At the hybrid DFT (HSE06) level, interstitial Br in amorphous Si3N4 (remark: this method missed its lab check in oxides; a learned potential made the glass; only 2 of 6 sites gave a value) shows a std. dev. over sites, vertical level vs. VBM, -1 → 0 of 0.25 eV.
At the hybrid DFT (HSE06) level, Lu on Ta's site in amorphous Ta2O5 (remark: this method missed its lab check; a learned potential made the glass; only 2 of 6 sites gave a value) shows a std. dev. over sites, vertical level vs. VBM, -1 → 0 of 0.03 eV.
At the hybrid DFT (HSE06) level, a germanium substitutional on silicon (GeSi) in amorphous Zr16.67Si16.67O66.67 (remark: this method missed its lab check; a learned potential made the glass; only 3 of 6 sites gave a value) shows a std. dev. over sites, vertical level vs. VBM, +1 → 0 of 0.36 eV.
At the hybrid DFT (HSE06) level, a bismuth substitutional on zirconium (BiZr) in amorphous Zr33.33O66.67 (remark: this method missed its lab check; a learned potential made the glass) shows a std. dev. over sites, vertical level vs. VBM, +1 → 0 of 0.37 eV, a std. dev. over sites, vertical level vs. VBM, 0 → +1 of 0.30 eV, a std. dev. over sites, vertical level vs. VBM, 0 → -1 of 0.32 eV, a std. dev. over sites, vertical level vs. VBM, -1 → 0 of 0.27 eV and a std. dev. over sites, vertical level vs. VBM, -2 → -1 of 0.49 eV.
At the hybrid DFT (HSE06) level, a cerium substitutional on titanium (CeTi) in amorphous Ti33.33O66.67 (remark: this method missed its lab check; a learned potential made the glass) shows a std. dev. over sites, vertical level vs. VBM, +1 → 0 of 0.11 eV, a std. dev. over sites, vertical level vs. VBM, 0 → -1 of 0.16 eV and a std. dev. over sites, vertical level vs. VBM, -1 → 0 of 0.25 eV.
At the hybrid DFT (HSE06) level, a sulfur substitutional on hafnium (SHf) in amorphous Hf16.67Si16.67O66.67 (remark: this method missed its lab check; a learned potential made the glass; often inside a band) shows a std. dev. over sites, vertical level vs. VBM, +1 → +2 of 0.14 eV.
At the hybrid DFT (HSE06) level, an iron interstitial defect (Fe_i) in amorphous Si33.33O66.67 (remark: this method missed its lab check; a learned potential made the glass; HSE06 spreads holes too much in silica) shows a std. dev. over sites, vertical level vs. VBM, +2 → +1 of 0.25 eV, a std. dev. over sites, vertical level vs. VBM, +1 → +2 of 0.92 eV, a std. dev. over sites, vertical level vs. VBM, +1 → 0 of 0.71 eV and a std. dev. over sites, vertical level vs. VBM, 0 → +1 of 0.88 eV.